DFT results

Au2CuIn (space group I4/mmm); r2SCAN; unit-cell volume (8 atoms) 135.8 Å³
Cs3K2AuSb2 (space group R-3m, no. 166); r2SCAN; cell volume (hexagonal axes, Z = 3) 992.9 Å³
RbAgPo (space group P4/nmm, no. 129); PBEsol+D3(BJ)-ATM+SOC; unit cell volume 190.3 Å³; number of formula units Z 2
β-GaSe (space group P6_3/mmc, no. 194); r2SCAN+D3(BJ); conventional cell volume 196.0 Å³; number of formula units Z 4
TaW2Mo (space group P2/m); SevenNet-0 (machine-learned potential); cell volume V (4 atoms) 66.43 Å³; volume per atom 16.61 Å³
orthorhombic BaBr2 (space group Pnma, no. 62); PET-OMat-S (machine-learned potential); cell volume V 430.5 Å³; number of atoms in the cell 12
LaAlO3 (space group P3m1, no. 156); PBEsol; cell volume V 64.98 Å³; number of atoms in the cell 5
CoPd2PtTe6 (space group R-3, no. 148); HSE12s; volume of the conventional unit cell (hexagonal axes) 687.1 Å³; number of atoms in the cell 30
BaPdO3 (space group P6_3/mmc, no. 194); r2SCAN; unit-cell volume 148.1 Å³; number of atoms in the cell 10; volume per atom 14.81 Å³
PdSbAs (space group P213); r2SCAN+rVV10; conventional cell volume 244.6 Å³; number of atoms in the cell 12
CaP2O4F4 (space group C2/c); r2SCAN+rVV10; cell volume 561.0 Å³; number of atoms in the cell 44; volume per atom 12.75 Å³
Hf2W2N3 (space group Imm2, no. 44); PBEsol; conventional cell volume (14 atoms) 164.6 Å³
Ge7Si (space group P-43m, no. 215); r2SCAN; volume of the conventional unit cell 179.4 Å³; number of formula units Z 1
Li5InO4 (space group C2/m, no. 12); HSE06; cell volume V 211.5 Å³; number of formula units Z 2
Ce6Si4S17 (space group P-1, no. 2); revPBE; volume of the conventional unit cell (Z = 2) 1340 Å³
BN (space group P63/mmc); r2SCAN+rVV10; cell volume V (4 atoms) 21.49 Å³; volume per atom 5.372 Å³